According to r2SCAN+rVV10, AsGeP [C2] has a heat capacity C_v at 50 K of 17.7 J/(mol K), a heat capacity C_v at 100 K of 38.4 J/(mol K), a heat capacity C_v at 200 K of 60.0 J/(mol K), a heat capacity C_v at 298 K of 67.2 J/(mol K), a heat capacity C_v at 600 K of 72.9 J/(mol K) and a heat capacity C_v at 1000 K of 74.1 J/(mol K).
At the r2SCAN+rVV10 level, Ba4Sb4Sn [P42/nmc] shows a heat capacity C_v at 50 K of 139.5 J/(mol K), a heat capacity C_v at 100 K of 194.4 J/(mol K), a heat capacity C_v at 200 K of 216.0 J/(mol K), a heat capacity C_v at 298 K of 220.5 J/(mol K), a heat capacity C_v at 600 K of 223.2 J/(mol K) and a heat capacity C_v at 1000 K of 224.1 J/(mol K).